Simulation summary

1. KTl5Cl6 (C2/m): r2SCAN+rVV10 shifted to the HSE06 gap E_onset (direct absorption, α = 1/μm) 3.53 eV, calculated absorption threshold measured from the band-gap energy 0.03 eV, E_onset (direct absorption, α = 10/μm) 4.19 eV, α at 589 nm (direct transitions only) 0.00 per μm, theoretical maximum power conversion efficiency of a 0.5 μm thick solar cell from direct absorption 1.1 %
2. monoclinic MnH₂Se₂O₈ (P2₁/c, #14): r2SCAN+U n(O 2p) per atom summed over filled states 4.9, normalized first moment of the occupied O 2p projected density of states about the VBM -3.69 eV
3. orthorhombic V₃Rh₄Pd (Pmma, #51): r²SCAN Bader partial charge averaged over V sites 1.11 e, Bader partial charge averaged over Rh sites -0.72 e, Bader partial charge averaged over Pd sites -0.42 e
4. tetragonal RhPtGa₂ (P4/mmm, #123): r²SCAN formation energy per atom -0.6 eV atom⁻¹
5. SrFeSiP3O12 (R3c), temperature: 300: Boltzmann equation in PET-OMat, on a structure that the potential relaxed and DFT didn't mean LTC at 300 K (phonon Boltzmann equation, machine-learned force field) 1.35 W/mK, average phonon linewidth-to-frequency ratio at 300 K from the Boltzmann transport equation with a machine-learned interatomic potential 5.50 %
6. M-YTaO₄: r²SCAN yttrium electric field gradient (Vzz) -3.44 ×10²¹ V/m², EFG asymmetry parameter η at the Y site 0.95, tantalum electric field gradient (Vzz) -26.0 ×10²¹ V/m², EFG asymmetry parameter η at the Ta site 0.21, Ta NQCC (absolute value) 1990 MHz, highest Ta NQR frequency 424 MHz
7. cubic ordered AlSb₀.₁₂₅P₀.₈₇₅ (F-43m, #216): r²SCAN mass density 2.68 g/cm^3, signed distance to the hull of all other phases (positive above) 42 meV atom⁻¹, cohesive energy of the solid 4.09 eV atom⁻¹
8. tetragonal Sr₃MnO₅ (P4/nmm, #129): r2SCAN+U atomic volume 14 A^3/atom
9. α-CdP₂(110) covered by face-centered cubic silver(111): r2SCAN+rVV10 shortest interatomic distance across the interface 2.58 Å, interfacial dipole 0.332 eV
10. orthorhombic ordered Cd₀.₅Hg₀.₂₅Zn₀.₂₅S₀.₂₅Te₀.₇₅ (Amm2, #38): GGA-PBEsol lowest optical-branch frequency at the BZ center (negative for an imaginary mode) 12.47 cm^-1
11. orthorhombic HfTaNb₆ (Amm2, #38): r²SCAN elastic stiffness C11 212 GPa, elastic stiffness C12 148 GPa, elastic stiffness C13 151 GPa, elastic stiffness C22 227 GPa, elastic stiffness C23 121 GPa, elastic stiffness C33 218 GPa
12. α-Si₃N₄, interstitial N: r2SCAN with HSE06 band edges trap level Et − Ev (+1/−1) 2.38 eV, trap depth Ec − Et (+1/−1) 3.75 eV, trap level Et − Ev (−1/−3) 3.82 eV, trap depth Ec − Et (−1/−3) 2.31 eV
13. wurtzite GaN (P63mc), Li on Ga's site next to Zn on Ga's site: HSE total magnetisation (charge state -1) 2 μ_B, total magnetisation (charge state -2) 1 μ_B, total magnetisation (charge state -3) 0 μ_B
14. monoclinic C₅H₄O₄N₂ (P2₁, #4): r2SCAN+rVV10 calculated smallest direct band-gap energy Eg,dir 2.17 eV
15. orthorhombic Mg₃IrO₅ (Pmmm, #47): r²SCAN net magnetic moment μ 0.1 μ_B/atom
16. KTl2MoF6 (Fm-3m): r2SCAN+U Curie–Weiss temperature -0.68 K